Computed values

DFT (r2SCAN) run on CuTi2O10P2 (space group No. 14), (100) face, terminated by a half layer of Cu, with O beneath finished: energy separation of unfilled surface states below the conduction-band bottom = 0.33 eV, scalar surface stress ½ Tr f (positive if tensile) = 2.4 N/m